- C24H20CdN10O6 (space group P-1): r²SCAN+rVV10 shifted to the HSE06 gap calculated onset energy in excess of the band gap Eg 0.29 eV, photon energy hν at the 10 per micron onset of direct absorption 3.19 eV, direct absorption coefficient at 589 nm 0.00 per μm, photovoltaic efficiency limit of a 0.5 μm film from direct optical transitions 3.4 %
- Co11NiZn4C2 (space group I4mm): SevenNet-0 (machine-learned potential) G_VRH 60.31 GPa, Hill Young's modulus EH 163.5 GPa, highest Γ-point phonon frequency of the simulation cell 581.8 cm-1, mixing enthalpy with respect to P4/mmm Ni6Zn2C and P4/mmm Co6Zn2C 1.329 meV per atom, Voigt-Reuss-Hill Poisson ratio ν_VRH 0.356, longitudinal sound speed in the polycrystalline material 5.689 km/s
- NiCu5Ga2 (space group Pbam): r²SCAN Fermi-level density of states 0.36 per eV per atom
- (100)-oriented magnesium selenate surface (space group I-4), t_film = 8.1 Å: LDA surface electron affinity χ 5.0 eV
- Y3As2S (space group P-3m1): r²SCAN Y 4d PDOS at EF (states/eV/Y atom) 0.40, As 4s PDOS at EF (states/eV/As atom) 0.002, As 4p PDOS at EF (states/eV/As atom) 0.078, S 3p PDOS at EF (states/eV/S atom) 0.049
- CsMnSn2Cl8 (space group P-1): r²SCAN+U+rVV10 formation energy relative to the convex hull 128 meV per atom, volumetric mass density 3.38 g/cm³, DFT+SOC formation energy -1.383 eV atom⁻¹
- TiPtGa (space group P63/mmc): r²SCAN reflectivity at 450 nm 49 %, reflectivity at 550 nm 53 %, reflectivity at 633 nm 54 %, reflectivity at 650 nm 54 %
- CaPtIn3 (space group Pnma): r²SCAN average Bader volume of Ca 15.4 Å^3, average Bader volume of Pt 26.3 Å^3, average Bader volume of In 25.6 Å^3